First-principles data

We ran r²SCAN on Al₃Cu₁₂Ge (P4/mmm, No. 123) and found that its lightness in the CIE L*a*b* color space is 82, its a* is 13, its b* (CIELAB color) is 11 and its CIELAB chroma C* is 17.
We ran r2SCAN+rVV10 on RbTlSe₂H₂ (I4/m, No. 87) and found that its convex hull distance ΔE_hull is 10 meV/atom, its cohesive energy of the solid is 2.75 eV per atom, its density is 5.36 g/cm³ and its formation energy per atom including spin-orbit coupling is -0.512 eV per atom.
When CrTaO5 (Pnma) is calculated with r2SCAN+U, the saturation magnetic polarisation J_s is 0.10 T and the spin polarisation P(E_F) is 100 %.
We ran EAM (force field) on Ag₂Ni₃Mg (P-3m1, No. 164) and found that its frequency of the lowest Γ-point optical mode (negative values denote imaginary frequencies) is 49.46 cm⁻¹.
We ran DD-RSH-CAM on a N-for-O substitution in LiGeBO₄ (I-4, No. 82) (remark: further charges may be stable) and found that its (3+/2+) defect level above the top of the valence band is 1.78 eV, its (3+/2+) defect level below the bottom of the conduction band is 7.49 eV, its (2+/+) defect level above the top of the valence band is 2.50 eV, its (2+/+) defect level below the bottom of the conduction band is 6.77 eV, its (+/0) defect level above the top of the valence band is 2.97 eV and its (+/0) defect level below the bottom of the conduction band is 6.30 eV.
We ran r²SCAN on Ga₄Ru₂NiLa (R-3m, No. 166) and found that its lightness in the CIE L*a*b* color space is 77, its a* is -1, its b* (CIELAB color) is 0.00 and its CIELAB chroma C* is 1.
We ran r2SCAN shifted to the HSE06 gap on ZnMg₂N₂ (I4/mmm, No. 139) and found that its refractive index in the long-wavelength limit is 2.42, its optical dielectric constant is 5.86, its n(589 nm) is 2.68, its long-wavelength birefringence is 0.391, its birefringence at 589 nm is 0.378 and its photon energy at which the direct absorption coefficient reaches 1 μm⁻¹ is 1.80 eV.
When In₃Zr₁₀Sb₃ (P-62m, No. 189) is calculated with r²SCAN, the ρλ figure of merit along the worst transport axis is 43.1 ×10⁻¹⁶ Ω m².